Within r2SCAN, Ba$_{2}$NpVO$_{6}$ [No. 225] is found to have an E$_{f}$ of -3.19 eV/atom. Within SevenNet-l3i5 (machine-learned potential), Y4Mg6Si3Ge [P1] is found to have an E$_{f}$ of -0.46 eV/atom. YNi$_{2}$Zn [No. 51] was studied in r2SCAN, where its E$_{f}$ equals -0.40 eV/atom. Co$_{6}$Ni$_{5}$Rh [No. 65] was studied in r2SCAN, where its E$_{f}$ equals 0.00 eV/atom.